Crystal & Space group & System & Method & Remark & Result & experimental value \\
\hline
chalcopyrite InCuSe2 & I-42d, no. 122 & uniaxially strained by -0.8% along [110] & r2SCAN & - & lattice constant a 5.780 Å; lattice constant c 11.73 Å; density 5.700 g/cm³; mean distance to the nearest neighbour 2.469 Å; shortest distance from Cu to its first shell of neighbours 2.419 Å; longest distance from Cu to its first shell of neighbours 2.421 Å & unstrained InCuSe2 (chalcopyrite, I-42d): density = 5.77 g/cm³; unstrained InCuSe2 (tetragonal, I-42d): a = 5.782, c = 11.62 Å \\
ZnMg5 & P4/mmm, no. 123 & (1 1 0) face, t_film = 8.9 Å & PBEsol & - & surface energy 0.78 J/m2 & - \\
SiO2 & C222_1, no. 20 & uniaxially strained by +4.5% along [001], zero transverse strain & HSE06+BSE & doubtful: the cell's symmetry or starting geometry may have kept it from a lower structure & binding energy of the lowest direct exciton 1.380 eV; refractive index at 589 nm with excitons 1.540 & unstrained SiO2 (quartz, P3121): refractive index = 1.553 (at 589.3 nm, 293 K); unstrained SiO2 (α-quartz, P3121): exciton binding energy = 0.6 eV (single crystal, approximate, absorption edge minus first exciton peak) \\
Si2Te & Cmcm, no. 63 & - & vdW-DF-cx & - & magnetic moment 0.00 μB/atom & - \\